DFT results

formula  space group  functional  result
monoclinic C6Br6  P21/c, no. 14  r²SCAN+D3(BJ)  unit cell volume (Z = 2) 504.1 Å³
HoScO2Br2  P4mm  r²SCAN+rVV10  unit cell volume 113.1 Å³; number of atoms in the cell 6; volume per atom 18.85 Å³
berndtite (SnS2)  P-3m1, no. 164  SevenNet-0+D3(BJ) (machine-learned potential)  cell volume (3 atoms) 68.00 Å³
BaMn2Fe4O11  Cc  r²SCAN+U  cell volume V 784.8 Å³; number of formula units Z 4
NbOF2  P4/mmm  SCAN  unit cell volume 65.74 Å³; number of atoms in the cell 4
tetragonal LuAsO4  I41/amd, no. 141  DFT (PBEsol)  unit-cell volume (Z = 4) 297.4 Å³; volume per atom 12.39 Å³
orthorhombic Ni(HCO3)2  Pbca, no. 61  r²SCAN+U  unit cell volume 427.2 Å³; number of atoms in the cell 44
tetragonal Tl2HgSnTe4  I-42m, no. 121  DFT (PBEsol)  cell volume V 498.8 Å³; number of formula units Z 2
MnTe  Cmc21  HSE06 hybrid DFT  unit cell volume 259.7 Å³; number of formula units Z 4
cubic ordered SnSe0.25S0.75  Pm-3m, no. 221  DFT (PBEsol)  cell volume (8 atoms) 194.3 Å³
hexagonal FeAl6Si2  P-62m, no. 189  r2SCAN meta-GGA  unit cell volume (Z = 1) 136.3 Å³; volume per atom 15.14 Å³
monoclinic Mg2Ge2P3N  C2, no. 5  PET-OMAD-S (machine-learned potential)  conventional cell volume 300.2 Å³; number of formula units Z 2; volume per atom 18.76 Å³